compound & space group & functional & mean electron mass [electron masses] \\
\hline
rhombohedral Sr2AgN & R-3m, no. 166 & r2SCAN+rVV10 & 0.21 \\
triclinic C10H8N4I4 & P-1, no. 2 & r2SCAN+rVV10 & 3.60 \\
triclinic Fe7O8 & P-1, no. 2 & r2SCAN+U & 16.00 \\
Ba3OS2 & C2/c & r2SCAN+rVV10 & 1.50 \\